Simulation summary

Crystal & Symmetry & Case & Theory & Result \\
\hline
garnet-type In2Ca3Si3O12 & - & (Ca_In + In_Ca) defect complex, charge: 0 & DFT (r2SCAN) & energy cost of swapping two nearby atoms 1.64 eV \\
BaSc4Ir3Cu & P4/nmm & - & DFT (r2SCAN) & mass density 8.41 g/cc; energy above the convex hull of competing phases 42 meV/atom; cohesion energy 5.61 eV atom⁻¹; electronic density of states at the Fermi level N(EF) 0.54 per eV per atom \\
CO & P213 & - & hybrid DFT (HSE06) & calculated energy gap 7.83 eV \\
monoclinic Zr4MgSe8 & C2/m, No. 12 & - & DFT (r2SCAN) & ħω_p (intraband, unscreened) 2.94 eV; smallest principal Drude plasma energy ħω_p 0.83 eV; lowest bulk plasmon energy 1.19 eV; extent of the optically clear region above the plasmon energy 0.48 eV; total solar absorptance of an opaque surface 66 %; visible transmittance T_vis at a film thickness of 10 nm 41 % \\